DFT results

According to PET-MAD-S 1.6 (machine-learned potential), Sn₃SeS₂ (C2/m, No. 12) has a conventional cell volume (12 atoms) of 307.6 Å³.
At the HSEsol+SOC level, HfAlSe (P4/nmm, No. 129) shows a volume of the unit cell (Z = 2) of 112.8 Å³.
According to DFT (PBEsol), CaLu₂O₄ (Cmcm, No. 63) has a volume of the conventional unit cell of 367.9 Å³ and a number of formula units Z of 4.
According to r2SCAN+U, Al₃CrO₆ (R3̄, No. 148) has a unit-cell volume (hexagonal axes) of 528.0 Å³ and a number of formula units Z of 6.
According to r2SCAN+rVV10, at 300 K with vibrations, rocksalt CsH (Fm3̄m, No. 225) has a unit-cell volume of 261.6 Å³ and a number of atoms in the cell of 8.
According to r2SCAN meta-GGA, Sr₃TiTa₄O₁₅ (Pc, No. 7) has a volume of the unit cell (46 atoms) of 611.8 Å³.
At the r2SCAN meta-GGA level, ordered Sn₁.₅Ge₁.₅Pb (R3m, No. 160) shows a cell volume V (hexagonal axes) of 769.2 Å³ and a number of atoms in the cell of 24.
At the r2SCAN meta-GGA level, ScV2Al4 (I4/mmm) shows a volume of the unit cell (Z = 2) of 226.8 Å³ and a volume per atom of 16.20 Å³.
At the r2SCAN meta-GGA level, Hf2BiP (P63/mmc) shows a conventional cell volume (8 atoms) of 170.0 Å³.
According to r2SCAN meta-GGA, Cu₂Hg₂Sc₂TeS₅ (P1, No. 1) has a volume of the conventional unit cell of 286.3 Å³ and a number of atoms in the cell of 12.
According to r2SCAN meta-GGA, Ca7MnRu16O48 (P-31m) has a unit cell volume (Z = 1) of 895.7 Å³.
At the DFT (PBE) level, Sc4InN5 (I4/mmm) shows a unit cell volume of 236.3 Å³ and a number of formula units Z of 2.
At the PET-OMat-S (machine-learned potential) level, BaSrGa4Te8 (C2) shows a conventional cell volume of 986.2 Å³ and a number of formula units Z of 2.
According to DFT-LDA, Mg2SeS (Fmm2) has a unit cell volume of 946.1 Å³ and a number of formula units Z of 8.
At the r2SCAN meta-GGA level, ordered Hg₀.₂Zn₀.₈Te (I4̄, No. 82) shows a unit cell volume (20 atoms) of 595.8 Å³.
At the DFT-LDA level, AgInSe₂ (P3m1, No. 156) shows a cell volume V of 107.8 Å³ and a number of atoms in the cell of 4.
At the r2SCAN meta-GGA level, ordered ScSb₀.₂P₀.₈ (Immm, No. 71) shows a unit-cell volume (20 atoms) of 401.8 Å³.
According to r2SCAN meta-GGA, Sc₂BiTe (Pbcm, No. 57) has a unit cell volume (16 atoms) of 428.2 Å³.
At the r2SCAN meta-GGA level, MgSnN₂ (P3m1, No. 156) shows a unit cell volume (Z = 1) of 56.11 Å³.
According to r2SCAN meta-GGA, Fe₃Ni₃Pt₂ (Pmmm, No. 47) has a volume of the unit cell (8 atoms) of 99.52 Å³ and a volume per atom of 12.44 Å³.
At the MACE-MPA-0+D3(BJ) (machine-learned potential) level, CdIn₄As₄Se (R3m, No. 160) shows a unit cell volume (hexagonal axes) of 864.3 Å³, a number of atoms in the cell of 30 and a volume per atom of 28.81 Å³.
According to DFT (PBEsol), hexagonal Ni₃In has a unit cell volume (8 atoms) of 100.0 Å³ and a volume per atom of 12.50 Å³.
At the r2SCAN meta-GGA level, Na4LiCoS4 (I222) shows a cell volume V of 405.4 Å³ and a number of formula units Z of 2.
At the PET-MAD-S 1.6 (machine-learned potential) level, Hf₂Nb₂Ge₃ (C2/m, No. 12) shows a unit cell volume of 254.0 Å³ and a number of formula units Z of 2.
According to DFT (PBEsol), YTaO₄ (Imm2, No. 44) has a unit cell volume (Z = 2) of 260.4 Å³.
At the HSE12s level, CrSn₁₂ (Im3̄, No. 204) (remark: doubtful) shows a unit cell volume of 686.6 Å³ and a number of atoms in the cell of 26.
According to r2SCAN meta-GGA, ordered Ga₀.₈₇₅Al₀.₁₂₅ (Fm3̄m, No. 225) has a unit-cell volume of 561.9 Å³ and a number of atoms in the cell of 32.
At the r2SCAN+rVV10 level, Sr2EuBiO6 (R-3) shows a cell volume (hexagonal axes, 30 atoms) of 455.1 Å³.
At the DFT (PBEsol) level, ZrTiC (R3m, No. 160) shows a unit cell volume (hexagonal axes, Z = 3) of 132.8 Å³.
According to DFT (PBE), Ir₂Pd₂GeSi (P3m1, No. 156) has a unit-cell volume of 91.15 Å³, a number of atoms in the cell of 6 and a volume per atom of 15.19 Å³.
At the PET-MAD-S 1.6 (machine-learned potential) level, Pd₃In₄ (R3̄m, No. 166) shows a cell volume V (hexagonal axes) of 439.2 Å³, a number of formula units Z of 3 and a volume per atom of 20.91 Å³.
According to DFT (PBEsol), RhSn (P6₃/mmc, No. 194) has a unit cell volume of 75.01 Å³, a number of atoms in the cell of 4 and a volume per atom of 18.75 Å³.